Simulation summary

Ir2PdZn4 in I4/mmm, no. 139
functional: r²SCAN
average QTAIM charge of Ir: -0.83 e
average QTAIM charge of Pd: -0.42 e
average QTAIM charge of Zn: 0.52 e